First-principles data

Au<sub>4</sub>InGaSn<sub>2</sub> (Imma) by r2SCAN meta-GGA → E_above_hull 79 meV/atom, atomization energy per atom 3.30 eV atom⁻¹, total DOS at the Fermi energy 0.43 per eV per atom, band-structure Sommerfeld coefficient γ<sub>band</sub> 8.08 mJ/(mol K²), mass density 11.4 g/cm3, formation energy with SOC -0.114 eV atom⁻¹
KGdTe<sub>4</sub> (P4/nbm) by r2SCAN+rVV10 → vibrational entropy at 50 K 51.6 J/(mol K), vibrational entropy at 100 K 124.8 J/(mol K), vibrational entropy at 200 K 219.0 J/(mol K), vibrational entropy at 298 K 277.2 J/(mol K), vibrational entropy at 600 K 380.4 J/(mol K), vibrational entropy at 1000 K 456.6 J/(mol K)
a-Si<sub>0.84</sub>B<sub>0.16</sub>O<sub>0.36</sub>N<sub>1.04</sub> by r2SCAN+rVV10 (remark: a learned potential made the glass) → vibrational entropy at 300 K 1.24 k_B per atom, ZPE 114 meV/atom
Sc<sub>6</sub>InGa<sub>2</sub> (Immm) by r2SCAN meta-GGA → E_above_hull 24 meV/atom, atomization energy per atom 4.08 eV atom⁻¹, total DOS at the Fermi energy 0.68 per eV per atom, band-structure Sommerfeld coefficient γ<sub>band</sub> 14.31 mJ/(mol K²), mass density 4.35 g/cm3
Ba<sub>3</sub>Ag<sub>2</sub>S<sub>4</sub> (C2/m) by r2SCAN+rVV10 → vibrational entropy at 50 K 60.3 J/(mol K), vibrational entropy at 100 K 151.2 J/(mol K), vibrational entropy at 200 K 280.8 J/(mol K), vibrational entropy at 298 K 365.4 J/(mol K), vibrational entropy at 600 K 518.4 J/(mol K), vibrational entropy at 1000 K 632.7 J/(mol K)
beta-Nb<sub>2</sub>C by PBEsol+DMFT → Sommerfeld coefficient γ 2.655 mJ/(mol K²) [experiment: NbC0.5 (alloy, orthorhombic): Sommerfeld coefficient 0.839 mJ/(mol K²)]
YNiSi (I4<sub>1</sub>md) by r2SCAN meta-GGA → E_above_hull 0.0 meV/atom, atomization energy per atom 5.32 eV atom⁻¹, total DOS at the Fermi energy 0.62 per eV per atom, band-structure Sommerfeld coefficient γ<sub>band</sub> 4.41 mJ/(mol K²), mass density 5.39 g/cm3
HfRu<sub>2</sub>Ge (Fm-3m) by DFT (PBEsol) → frequency of the lowest Γ-point optical mode (negative values denote imaginary frequencies) 175.4 cm-1, α<sub>V</sub>/3 (300 K) 7.279 ×10⁻⁶ K⁻¹, Grüneisen γ(300 K) 1.966, constant-pressure heat capacity (Cp) at 300 K 95.20 J/(mol K), entropy S at T = 298.15 K 124.60 J/(mol K)
CaRhAl<sub>4</sub>Si<sub>2</sub> (P4/mmm) by PBEsol+DMFT → Sommerfeld coefficient γ 3.480 mJ/(mol K²)
La8In2Bi (C2/m) by r2SCAN meta-GGA → E_above_hull 84 meV/atom, atomization energy per atom 3.95 eV atom⁻¹, total DOS at the Fermi energy 1.09 per eV per atom, band-structure Sommerfeld coefficient γ<sub>band</sub> 28.3 mJ/(mol K²), mass density 7.00 g/cm3, formation energy with SOC -0.445 eV atom⁻¹
CoCu<sub>2</sub>Al<sub>2</sub> (I4/mmm) by PBEsol+DMFT → Sommerfeld coefficient γ 42.980 mJ/(mol K²)
Tm<sub>2</sub>Al<sub>3</sub>Si<sub>2</sub> (C2/m) by r2SCAN meta-GGA → E_above_hull 0.0 meV/atom, total DOS at the Fermi energy 0.26 per eV per atom, band-structure Sommerfeld coefficient γ<sub>band</sub> 4.34 mJ/(mol K²), mass density 6.15 g/cm3
WGe<sub>2</sub> (I4/mmm) by r2SCAN meta-GGA → entropy S at T = 298.15 K 93.03 J/(mol K)
TiFeCo<sub>4</sub> (F-43m) by r2SCAN meta-GGA → E_above_hull 75 meV/atom, atomization energy per atom 4.84 eV atom⁻¹, total DOS at the Fermi energy 0.72 per eV per atom, band-structure Sommerfeld coefficient γ<sub>band</sub> 10.14 mJ/(mol K²), mass density 7.84 g/cm3
Ni<sub>2</sub>RhZn<sub>2</sub> (C2/m) by r2SCAN meta-GGA → E_above_hull 117 meV/atom, atomization energy per atom 3.72 eV atom⁻¹, total DOS at the Fermi energy 0.71 per eV per atom, band-structure Sommerfeld coefficient γ<sub>band</sub> 8.35 mJ/(mol K²), mass density 9.59 g/cm3
Ba<sub>2</sub>Ru<sub>3</sub>O<sub>8</sub> (C2/m) by r2SCAN meta-GGA → isochoric heat capacity C<sub>V</sub> at T = 50 K 49 J/(mol K), isochoric heat capacity C<sub>V</sub> at T = 100 K 110 J/(mol K), isochoric heat capacity C<sub>V</sub> at T = 200 K 205 J/(mol K), isochoric heat capacity C<sub>V</sub> at T = 298 K 256 J/(mol K), isochoric heat capacity C<sub>V</sub> at T = 600 K 304 J/(mol K), isochoric heat capacity C<sub>V</sub> at T = 1000 K 317 J/(mol K)